DFT-r2SCAN predicts that Ba2SeH2 in I4/mmm has a cell volume of 242.9 Å³ and a number of atoms in the cell of 10.
DFT-PBE predicts that Ca3FeCu2Pb3 in Imm2 has a unit-cell volume (36 atoms) of 862.2 Å³.
DFT-r2SCAN predicts that LiPd2Sn in Fm-3m has a unit-cell volume (16 atoms) of 249.8 Å³.
HISS+SOC gives PdAgSn4 in P4/mmm a cell volume (6 atoms) of 143.1 Å³.
MACE-MPA-0 (machine-learned potential) predicts that RbNa2TaSe4 in I-42m has a unit cell volume of 528.7 Å³ and a number of atoms in the cell of 16.
DFT-PBEsol gives MnIrCuZn in F-43m (remark: not the ground state) a cell volume V (Z = 4) of 208.5 Å³.
PBE+D3(BJ) gives BaZrTe6 in Amm2 a volume of the unit cell of 486.4 Å³ and a number of atoms in the cell of 16.
r2SCAN+D3(BJ) predicts that Y3Sc5C2N2S4 in Cm has a unit cell volume of 509.8 Å³, a number of formula units Z of 2 and a volume per atom of 15.93 Å³.
DFT-PBE gives ordered BeTe0.25S1.75 in F-43m a conventional cell volume of 967.9 Å³ and a number of atoms in the cell of 48.
PBE+D3(BJ) gives ordered AlAs0.5P0.5 in P-4m2 a cell volume of 85.82 Å³ and a number of atoms in the cell of 4.
DFT-PBE gives RuCo4Cu in C2/m a unit cell volume (12 atoms) of 138.9 Å³ and a volume per atom of 11.58 Å³.
DFT-r2SCAN gives Mg3Co4Ge3 in P21/m a unit cell volume of 861.6 Å³ and a number of atoms in the cell of 60.